DFT results

According to DFT-PBEsol, BaMg2P2O8 (space group R-3) has a unit cell volume (hexagonal axes, 39 atoms) of 467.4 Å³.

At the PET-OMat-S (machine-learned potential) level, GeHfO4 (space group Cmmm, orthorhombic) shows a unit cell volume of 135.1 Å³ and a number of formula units Z of 2.

According to DFT-PBEsol, fcc Pt has a unit cell volume (4 atoms) of 60.22 Å³ and a volume per atom of 15.05 Å³.

According to r²SCAN+rVV10, Ir6Pt4NiPd (space group P-1, triclinic) has a unit cell volume (12 atoms) of 170.3 Å³ and a volume per atom of 14.19 Å³.

At the DFT (LDA) level, Na3Li5O4 (space group P-43m, cubic) shows a unit cell volume of 121.3 Å³, a number of atoms in the cell of 12 and a volume per atom of 10.11 Å³.

According to DFT-r2SCAN, Ir4CuNi3 (space group Fmm2, orthorhombic) has a unit cell volume (Z = 4) of 407.5 Å³ and a volume per atom of 12.73 Å³.

According to DFT-PBE, AgCu2In (space group F-43m) has a unit cell volume of 255.6 Å³ and a number of atoms in the cell of 16.

According to DFT-HSE06, Hf3TiPb2 (space group Fmm2, orthorhombic) has a unit cell volume of 536.3 Å³ and a number of atoms in the cell of 24.

At the r²SCAN+rVV10 level, KLiAu2I4 (space group I222, orthorhombic) shows a unit cell volume of 564.6 Å³ and a number of atoms in the cell of 16.

At the Tersoff (force field) level, Ge-IV shows a unit cell volume (16 atoms) of 335.6 Å³.

At the r²SCAN+rVV10 level, MoCoPd3P5 (space group Pnma, orthorhombic) shows a unit cell volume of 585.2 Å³, a number of atoms in the cell of 40 and a volume per atom of 14.63 Å³.

According to DFT-r2SCAN, Sm2CoCrO6 (space group P21/c) has a unit cell volume (20 atoms) of 218.8 Å³.

At the MACE-MPA-0 (machine-learned potential) level, Rb2HgBi (space group Cmcm, orthorhombic) (remark: doubtful: it relaxed to a cell whose proportions differ from the given one's by over 8%) shows a unit cell volume (16 atoms) of 709.9 Å³ and a volume per atom of 44.37 Å³.

At the PET-OMat-S+D3(BJ) (machine-learned potential) level, MgGeO3 ilmenite shows a unit cell volume (hexagonal axes, 30 atoms) of 296.4 Å³ and a volume per atom of 9.880 Å³.

At the DFT-r2SCAN level, Be2Ge2PBi3 (space group C2, monoclinic) shows a unit cell volume (16 atoms) of 400.5 Å³.

At the DFT-PBEsol level, cubic LaTiO3 (space group Pm-3m) shows a unit cell volume (5 atoms) of 59.68 Å³.

At the DFT-r2SCAN level, SnSi5C2 (space group Pmm2, orthorhombic) shows a unit cell volume (8 atoms) of 117.4 Å³.

According to DFT (LDA), GaAl2As3 (space group Imm2, orthorhombic) has a unit cell volume of 268.5 Å³ and a number of atoms in the cell of 12.

At the PET-OMat-S (machine-learned potential) level, Mg5Zn3S7Se (space group P3m1) shows a unit cell volume of 359.1 Å³, a number of formula units Z of 1 and a volume per atom of 22.44 Å³.

At the DFT-r2SCAN level, In14O15 (space group Cm, monoclinic) shows a unit cell volume (58 atoms) of 1042 Å³.

According to HSEsol, SnTe (space group P213) has a unit cell volume (64 atoms) of 2006 Å³.

At the DFT-PBEsol level, BaAgCrTe3 (space group P21/m, monoclinic) shows a unit cell volume (Z = 2) of 329.5 Å³.

According to DFT-r2SCAN, Zr8C4O3 (space group R-3m, rhombohedral) has a unit cell volume (hexagonal axes, 45 atoms) of 606.6 Å³.

At the BLYP level, NaCl-type LaP shows a unit cell volume (Z = 4) of 235.0 Å³.

At the PET-MAD-S 1.6+D3(BJ) (machine-learned potential) level, InGa2P3 (space group P3m1, trigonal) shows a unit cell volume of 130.3 Å³ and a number of atoms in the cell of 6.

At the MACE-MPA-0 (machine-learned potential) level, ScAuGa (space group P-6m2) shows a unit cell volume (3 atoms) of 55.95 Å³ and a volume per atom of 18.65 Å³.

According to DFT-r2SCAN, FeCoAl2 (space group I4/mmm, tetragonal) has a unit cell volume of 95.28 Å³ and a number of formula units Z of 2.

According to DFT-PBEsol, WCuNi6 (space group P4/mmm, tetragonal) has a unit cell volume of 88.35 Å³ and a number of formula units Z of 1.

At the DFT-PBEsol level, VNbC2 (space group P-6m2, hexagonal) shows a unit cell volume of 39.45 Å³, a number of atoms in the cell of 4 and a volume per atom of 9.863 Å³.

According to MACE-MPA-0 (machine-learned potential), Bi2FeAlO6 (space group P4/mmm, tetragonal) has a unit cell volume of 115.3 Å³ and a number of formula units Z of 1.

At the DFT-PBEsol level, Li3Ag3F5Br (space group P3m1) shows a unit cell volume of 146.8 Å³ and a number of atoms in the cell of 12.

According to GFN1-xTB (tight binding), InGa2Al2P5 (space group I-4m2) has a unit cell volume of 453.0 Å³ and a number of atoms in the cell of 20.